First-principles data

Ba3Zr2TiO9 (P-3m1), (10-12) surface plane, half a layer of O termination above Ba3Zr2TiO3
functional: DFT-r2SCAN
calculated surface band gap: 3.00 eV

α-silver antimony disulfide (C2/c), (31-2) surface plane, 3 S termination above S
functional: DFT-r2SCAN
calculated surface band gap: 1.60 eV

KOH·4H2O (P2_1/c), (11-1) surface plane, half a layer of O2H2 termination above 2 H
functional: r2SCAN+rVV10
calculated surface band gap: 4.70 eV